DFT results

1. Cd$_{2}$Zn$_{2}$SSe$_{3}$ in Pm: Stillinger-Weber (force field) unit-cell volume 195.4 Å³, number of formula units Z 1
2. MnRh2Ga3 in P4/mmm: r2SCAN unit-cell volume 82.14 Å³, number of formula units Z 1, volume per atom 13.69 Å³
3. Sr$_{6}$Nb$_{2}$O$_{11}$ in P1: r2SCAN unit-cell volume (38 atoms) 585.6 Å³
4. monoclinic CaGa$_{2}$O$_{4}$: HSE06 unit-cell volume 749.3 Å³, number of formula units Z 8, volume per atom 13.38 Å³